Calculated properties

- melt-quenched amorphous Hf₀.₃₃₃₃O₀.₆₆₆₇, substitutional bismuth on the hafnium site, site-averaged: HSE06 (remark: this method missed its lab check; a learned potential made the glass) vertical level above valence band (charge -1 to 0) 0.56 eV, vertical level below conduction band (charge -1 to 0) 5.05 eV, vertical level above valence band (charge -2 to -1) 3.10 eV, vertical level below conduction band (charge -2 to -1) 2.51 eV
- melt-quenched amorphous Si₀.₃₃₃₃O₀.₆₆₆₇, substitutional hydrogen on the oxygen site, site-averaged: HSE06 (remark: this method missed its lab check; a learned potential made the glass; HSE06 spreads holes too much in silica) vertical level above valence band (charge 0 to +1) 1.83 eV, vertical level below conduction band (charge 0 to +1) 5.67 eV, vertical level above valence band (charge 0 to -1) 7.32 eV, vertical level below conduction band (charge 0 to -1) 0.17 eV, vertical level above valence band (charge -1 to 0) 3.36 eV, vertical level below conduction band (charge -1 to 0) 4.13 eV
- melt-quenched amorphous La₀.₁₈₁₈Hf₀.₁₈₁₈O₀.₆₃₆₄, substitutional nitrogen on the oxygen site, site-averaged: HSE06 (remark: this method missed its lab check; a learned potential made the glass) vertical level above valence band (charge 0 to +1) 0.32 eV, vertical level below conduction band (charge 0 to +1) 5.02 eV, vertical level above valence band (charge 0 to -1) 3.46 eV, vertical level below conduction band (charge 0 to -1) 1.88 eV, vertical level above valence band (charge -1 to 0) 0.92 eV, vertical level below conduction band (charge -1 to 0) 4.41 eV
- amorphous TiO2, Ir on Ti's site, mean over sites: HSE06 (remark: this method missed its lab check; a learned potential made the glass) vertical level above valence band (charge +1 to 0) 2.97 eV, vertical level below conduction band (charge +1 to 0) 1.27 eV, vertical level above valence band (charge 0 to +1) 0.98 eV, vertical level below conduction band (charge 0 to +1) 3.26 eV, vertical level above valence band (charge 0 to -1) 3.17 eV, vertical level below conduction band (charge 0 to -1) 1.07 eV
- melt-quenched amorphous Al₀.₂₅Hf₀.₁₂₅O₀.₆₂₅, substitutional tin on the hafnium site, site-averaged: HSE06 (remark: this method missed its lab check; a learned potential made the glass; only 1 of 6 sites gave a value) vertical level above valence band (charge +1 to 0) 2.24 eV, vertical level below conduction band (charge +1 to 0) 3.50 eV
- amorphous La2Si2O7, interstitial H, mean over sites: HSE06 (remark: this method missed its lab check; a learned potential made the glass) vertical level above valence band (charge -1 to 0) 0.24 eV, vertical level below conduction band (charge -1 to 0) 5.65 eV
- amorphous Ta2O5, Sb on Ta's site, mean over sites: HSE06 (remark: this method missed its lab check; a learned potential made the glass) vertical level above valence band (charge -2 to -1) 1.17 eV, vertical level below conduction band (charge -2 to -1) 3.71 eV
- amorphous Hf2Si2O5N2, P on Si's site, mean over sites: HSE06 (remark: this method missed its lab check in oxides; a learned potential made the glass; only 1 of 6 sites gave a value) vertical level above valence band (charge 0 to +1) 1.60 eV, vertical level below conduction band (charge 0 to +1) 2.71 eV
- amorphous GeO2, W on Ge's site, mean over sites: HSE06 (remark: this method missed its lab check; a learned potential made the glass) vertical level above valence band (charge +2 to +1) 3.88 eV, vertical level below conduction band (charge +2 to +1) 1.37 eV, vertical level above valence band (charge +1 to +2) 1.22 eV, vertical level below conduction band (charge +1 to +2) 4.00 eV, vertical level above valence band (charge 0 to +1) 0.91 eV, vertical level below conduction band (charge 0 to +1) 4.30 eV